crystal, space group, theory, result
KMg2Zn2AsO3, Amm2, WC, conventional cell volume 303.7 Å³; number of atoms in the cell 18
Hf3As2, Pnma, r²SCAN, unit cell volume 385.8 Å³; number of formula units Z 4